formula & space group & method & remark & net moment [μB/formula unit] \\
\hline
Ga4Ge3 & P-4m2 & r2SCAN meta-GGA & - & 0.00 \\
AuIn3Bi & R3m & r2SCAN meta-GGA & - & 0.00 \\
MnIn & Pm-3m & r2SCAN meta-GGA & not the ground state & 3.66 \\
tricalcium dibismuthide & P-3m1 & r2SCAN+rVV10 & - & 0.00 \\
LiSr2NH2 & Pnma & r2SCAN+rVV10 & - & 0.00 \\
Os2TiSi & Fm-3m & r2SCAN meta-GGA & - & 0.00 \\
Ca3Mn2FeO9 & P3m1 & DFT (PBEsol) & another spin order may be lower & 4.00 \\
CuAu2GeP2 & Cmmm & r2SCAN+rVV10 & - & 0.00 \\
NdGeSi & Imma & DFT (PBE) & other calculations of this phase find no net moment & 3.51 \\
Cs3CuCd2F9 & C2/m & r2SCAN meta-GGA & - & 0.00 \\
CePdZn & Pnma & r2SCAN meta-GGA & - & 1.16 \\
Zn2PdIrS5 & P2_1 & r2SCAN+rVV10 & - & 0.00 \\